Simulation summary

formula, space group, theory, "surface IP (HSE06, most stable facet) [eV]", surface HSE06 electron affinity [eV]
Cd7Zn2(OH)Se2S6Cl(0 1 0) surface, "Cmc21, No. 36", "HSE06, as a correction to r2SCAN+rVV10", 7.26, 5.29